DFT results

We ran PBEsol on Lu4SnC2P (P-6m2) and found that its elastic tensor component C33 is 202.0 GPa, its elastic tensor component C44 is 66.77 GPa, its Poisson's ratio νH in the Hill approximation is 0.223, its polycrystalline longitudinal sound velocity is 4.332 km s⁻¹, its polycrystalline transverse sound velocity is 2.585 km s⁻¹ and its Debye temperature from elastic constants is 321.1 K.

When skutterudite CoP3 is calculated with revPBE+D3, the elastic tensor component C33 is 352 GPa, the elastic tensor component C44 is 120 GPa and the elastic tensor component C66 is 120 GPa.

We ran r2SCAN on Ba2NiLi3Si2 (P3m1) and found that its elastic tensor component C33 is 75.20 GPa, its elastic tensor component C44 is 4.99 GPa and its Poisson's ratio νH in the Hill approximation is 0.320.

When Sr2CaSbBr3 (P4/mmm) is calculated with PBEsol, the elastic tensor component C33 is 82.67 GPa, the elastic tensor component C44 is 12.11 GPa, the Poisson's ratio νH in the Hill approximation is 0.245, the polycrystalline longitudinal sound velocity is 3.724 km s⁻¹, the polycrystalline transverse sound velocity is 2.163 km s⁻¹ and the Debye temperature from elastic constants is 218.6 K.

When bertrandite Be4Si2O7(OH)2 is calculated with r2SCAN+D3, the elastic tensor component C33 is 243 GPa, the elastic tensor component C44 is 98.2 GPa and the elastic tensor component C66 is 65.3 GPa.

When Ba2ZrGeO6 (P4/mmm) is calculated with PBEsol, the elastic tensor component C33 is 312.0 GPa, the elastic tensor component C44 is 106.4 GPa, the Poisson's ratio νH in the Hill approximation is 0.233, the polycrystalline longitudinal sound velocity is 6.761 km s⁻¹, the polycrystalline transverse sound velocity is 3.989 km s⁻¹ and the Debye temperature from elastic constants is 555.1 K.

We ran rVV10 on SiBi4Se7 (P-3m1) and found that its elastic tensor component C33 is 49.83 GPa, its elastic tensor component C44 is 26.03 GPa and its Poisson's ratio νH in the Hill approximation is 0.250.

When Ca4GdO(BO3)3 (Cm) is calculated with PBEsol, the elastic tensor component C33 is 163 GPa, the elastic tensor component C44 is 27.8 GPa and the elastic tensor component C66 is 50.2 GPa.